Simulation summary

Na6PuO6 (space group R-3) by r²SCAN → effective mass of electrons in the (001) plane 18 mₑ, electron effective mass along c 29 mₑ
Sc2PdIn (space group P4/mmm) by r²SCAN → 5p orbital population per In atom (occupied states) 2.5, normalized first moment of the occupied In 5p projected density of states about E_F -2.54 eV
VCoRuAl (space group F-43m) by r2SCAN with spin–orbit coupling → cobalt orbital moment m_orb for S ∥ c 0.040 Bohr magnetons, orbital magnetic moment of ruthenium with spins along the a axis 0.004 Bohr magnetons
α-CaAlF5 (space group C2/c), interstitial Ca by HSE (remark: further charges may be stable) → transition level ε(2+/+) measured from the VBM 8.02 eV, transition level ε(2+/+) measured down from the CBM 1.61 eV, transition level ε(+/0) measured from the VBM 9.06 eV, transition level ε(+/0) measured down from the CBM 0.57 eV